* rhombohedral YFeCo₂ [R3̄m, No. 166]: r²SCAN zz component of the Co electric-field-gradient tensor in its principal axis system 4.68 ×10²¹ V/m², EFG asymmetry (Co) 0.40, absolute value of the nuclear quadrupole coupling constant of cobalt 47.5 MHz, highest ν_NQR(Co) 10.0 MHz
* orthorhombic TaOSCl₇ [Pnma, No. 62]: r²SCAN+rVV10 zz component of the Ta electric-field-gradient tensor in its principal axis system 18.8 ×10²¹ V/m², EFG asymmetry (Ta) 0.08, absolute value of the nuclear quadrupole coupling constant of tantalum 1438 MHz, highest ν_NQR(Ta) 308 MHz, zz component of the O electric-field-gradient tensor in its principal axis system 13.2 ×10²¹ V/m², EFG asymmetry (O) 0.02
* rhombohedral Ag₃Zr₃S₈ [R3̄m, No. 166]: r²SCAN zz component of the Zr electric-field-gradient tensor in its principal axis system 4.61 ×10²¹ V/m², EFG asymmetry (Zr) 0.17, absolute value of the nuclear quadrupole coupling constant of zirconium 19.6 MHz, highest ν_NQR(Zr) 5.85 MHz
* tetragonal ZrCo₂Zn [P4/mmm, No. 123]: r²SCAN zz component of the Zr electric-field-gradient tensor in its principal axis system 3.92 ×10²¹ V/m², EFG asymmetry (Zr) 0.00, absolute value of the nuclear quadrupole coupling constant of zirconium 16.7 MHz, highest ν_NQR(Zr) 5.00 MHz, zz component of the Co electric-field-gradient tensor in its principal axis system -2.72 ×10²¹ V/m², EFG asymmetry (Co) 0.09
* BaSrRhO3 [C2/m]: r²SCAN zz component of the Ba electric-field-gradient tensor in its principal axis system -7.44 ×10²¹ V/m², EFG asymmetry (Ba) 0.03, absolute value of the nuclear quadrupole coupling constant of barium 42.5 MHz, highest ν_NQR(Ba) 21.2 MHz, zz component of the Sr electric-field-gradient tensor in its principal axis system 1.31 ×10²¹ V/m², EFG asymmetry (Sr) 0.74
* La2HfIn9 [P4/mmm]: r²SCAN zz component of the La electric-field-gradient tensor in its principal axis system 3.04 ×10²¹ V/m², EFG asymmetry (La) 0.00, absolute value of the nuclear quadrupole coupling constant of lanthanum 15.1 MHz, highest ν_NQR(La) 3.24 MHz, zz component of the Hf electric-field-gradient tensor in its principal axis system -10.9 ×10²¹ V/m², EFG asymmetry (Hf) 0.00
* trigonal La₂PdPt₃Sn₂ [P3m1, No. 156]: r²SCAN zz component of the Pd electric-field-gradient tensor in its principal axis system 3.25 ×10²¹ V/m², EFG asymmetry (Pd) 0.00, absolute value of the nuclear quadrupole coupling constant of palladium 51.9 MHz, highest ν_NQR(Pd) 15.6 MHz
* La2Ag4In5 [Immm]: r²SCAN zz component of the La electric-field-gradient tensor in its principal axis system 4.97 ×10²¹ V/m², EFG asymmetry (La) 0.27, absolute value of the nuclear quadrupole coupling constant of lanthanum 24.8 MHz, highest ν_NQR(La) 5.27 MHz, zz component of the Ag electric-field-gradient tensor in its principal axis system -5.08 ×10²¹ V/m², EFG asymmetry (Ag) 0.27
* monoclinic CuVO₃ [Cm, No. 8]: r²SCAN zz component of the Cu electric-field-gradient tensor in its principal axis system 3.72 ×10²¹ V/m², EFG asymmetry (Cu) 0.91, absolute value of the nuclear quadrupole coupling constant of copper 19.8 MHz, highest ν_NQR(Cu) 11.2 MHz, zz component of the V electric-field-gradient tensor in its principal axis system 3.82 ×10²¹ V/m², EFG asymmetry (V) 0.94
* trigonal SrYNi₂P₂ [P3̄m1, No. 164]: r²SCAN zz component of the Sr electric-field-gradient tensor in its principal axis system -5.43 ×10²¹ V/m², EFG asymmetry (Sr) 0.00, absolute value of the nuclear quadrupole coupling constant of strontium 40.0 MHz, highest ν_NQR(Sr) 6.67 MHz, zz component of the Y electric-field-gradient tensor in its principal axis system -1.98 ×10²¹ V/m², EFG asymmetry (Y) 0.00
* tetragonal SrPd₈Cu₄ [I4/mmm, No. 139]: r²SCAN zz component of the Cu electric-field-gradient tensor in its principal axis system 2.06 ×10²¹ V/m², EFG asymmetry (Cu) 0.29, absolute value of the nuclear quadrupole coupling constant of copper 10.9 MHz, highest ν_NQR(Cu) 5.55 MHz
* monoclinic LiCaMoO₄Cl [P2₁/m, No. 11]: r²SCAN zz component of the Li electric-field-gradient tensor in its principal axis system -0.172 ×10²¹ V/m², EFG asymmetry (Li) 0.35, absolute value of the nuclear quadrupole coupling constant of lithium 0.166 MHz, highest ν_NQR(Li) 0.085 MHz, zz component of the Ca electric-field-gradient tensor in its principal axis system 2.35 ×10²¹ V/m², EFG asymmetry (Ca) 0.26
* monoclinic CoP₄ [P2₁/c, No. 14]: r²SCAN zz component of the Co electric-field-gradient tensor in its principal axis system -2.78 ×10²¹ V/m², EFG asymmetry (Co) 0.19, absolute value of the nuclear quadrupole coupling constant of cobalt 28.2 MHz, highest ν_NQR(Co) 6.03 MHz
* tetragonal Ru₂CrAl [P4/mmm, No. 123]: r²SCAN zz component of the Ru electric-field-gradient tensor in its principal axis system 0.61 ×10²¹ V/m², EFG asymmetry (Ru) 0.00, absolute value of the nuclear quadrupole coupling constant of ruthenium 6.76 MHz, highest ν_NQR(Ru) 2.03 MHz, zz component of the Cr electric-field-gradient tensor in its principal axis system -2.36 ×10²¹ V/m², EFG asymmetry (Cr) 0.00
* tetragonal HfZr₅Zn₄ [P4/mmm, No. 123]: r²SCAN zz component of the Hf electric-field-gradient tensor in its principal axis system 4.16 ×10²¹ V/m², EFG asymmetry (Hf) 0.00, absolute value of the nuclear quadrupole coupling constant of hafnium 339 MHz, highest ν_NQR(Hf) 72.7 MHz
* monoclinic Mg₄Ga₅Al₂ [P2/m, No. 10]: r²SCAN zz component of the Al electric-field-gradient tensor in its principal axis system 1.17 ×10²¹ V/m², EFG asymmetry (Al) 0.80, absolute value of the nuclear quadrupole coupling constant of aluminum 4.16 MHz, highest ν_NQR(Al) 1.14 MHz
* orthorhombic Ca₂RhPtZn [Imm2, No. 44]: r²SCAN zz component of the Ca electric-field-gradient tensor in its principal axis system -2.90 ×10²¹ V/m², EFG asymmetry (Ca) 0.74, absolute value of the nuclear quadrupole coupling constant of calcium 2.86 MHz, highest ν_NQR(Ca) 0.577 MHz, zz component of the Rh electric-field-gradient tensor in its principal axis system -12.6 ×10²¹ V/m², EFG asymmetry (Rh) 0.46
* BaAuF [Cmcm]: r²SCAN+rVV10 zz component of the Ba electric-field-gradient tensor in its principal axis system 3.03 ×10²¹ V/m², EFG asymmetry (Ba) 0.98, absolute value of the nuclear quadrupole coupling constant of barium 17.3 MHz, highest ν_NQR(Ba) 9.92 MHz, zz component of the F electric-field-gradient tensor in its principal axis system 0.42 ×10²¹ V/m², EFG asymmetry (F) 0.57
* tetragonal Cs₂RbPaF₈ [I4̄m2, No. 119]: r²SCAN zz component of the Rb electric-field-gradient tensor in its principal axis system -1.81 ×10²¹ V/m², EFG asymmetry (Rb) 0.00, absolute value of the nuclear quadrupole coupling constant of rubidium 5.84 MHz, highest ν_NQR(Rb) 2.92 MHz, zz component of the Pa electric-field-gradient tensor in its principal axis system -0.091 ×10²¹ V/m², EFG asymmetry (Pa) 0.00
* tetragonal BaPdF₄ [I4/mcm, No. 140]: r²SCAN zz component of the Ba electric-field-gradient tensor in its principal axis system 9.64 ×10²¹ V/m², EFG asymmetry (Ba) 0.00, absolute value of the nuclear quadrupole coupling constant of barium 55.0 MHz, highest ν_NQR(Ba) 27.5 MHz, zz component of the F electric-field-gradient tensor in its principal axis system 13.6 ×10²¹ V/m², EFG asymmetry (F) 0.18
* cubic Ti₃ZnN [Pm3̄m, No. 221]: r²SCAN zz component of the Ti electric-field-gradient tensor in its principal axis system -8.77 ×10²¹ V/m², EFG asymmetry (Ti) 0.00, absolute value of the nuclear quadrupole coupling constant of titanium 52.4 MHz, highest ν_NQR(Ti) 11.2 MHz, zz component of the Zn electric-field-gradient tensor in its principal axis system 0.00 ×10²¹ V/m², zz component of the N electric-field-gradient tensor in its principal axis system 0.00 ×10²¹ V/m²
* hexagonal Ho₅Si₃B [P6₃/mcm, No. 193]: r²SCAN zz component of the Si electric-field-gradient tensor in its principal axis system 3.34 ×10²¹ V/m², EFG asymmetry (Si) 0.32, zz component of the B electric-field-gradient tensor in its principal axis system 0.59 ×10²¹ V/m², EFG asymmetry (B) 0.00, absolute value of the nuclear quadrupole coupling constant of boron 0.582 MHz, highest ν_NQR(B) 0.291 MHz
* monoclinic C₂H₆N₂O [P2₁/c, No. 14]: r²SCAN+rVV10 zz component of the O electric-field-gradient tensor in its principal axis system -12.0 ×10²¹ V/m², EFG asymmetry (O) 0.97, absolute value of the nuclear quadrupole coupling constant of oxygen 7.46 MHz, highest ν_NQR(O) 1.98 MHz
* orthorhombic C₁₀H₁₀BiN₁₁ [Cmc2₁, No. 36]: r²SCAN+rVV10 zz component of the Bi electric-field-gradient tensor in its principal axis system -15.2 ×10²¹ V/m², EFG asymmetry (Bi) 0.29, absolute value of the nuclear quadrupole coupling constant of bismuth 155 MHz, highest ν_NQR(Bi) 25.7 MHz